Simulation summary

Compound & Symmetry & Functional & Result \\
\hline
RbLiBr2 & Immm & GGA-PBEsol & volume of the conventional unit cell 489.0 Å³; number of formula units Z 4; volume per atom 30.56 Å³ \\
Ga & Pa-3 & DFT-LDA & volume of the conventional unit cell (8 atoms) 140.0 Å³ \\